weberite-type TaLa<sub>3</sub>O<sub>7</sub> was studied in DFT-r2SCAN, where its longest Ta–neighbour distance in the first coordination sphere equals 2.001 Å.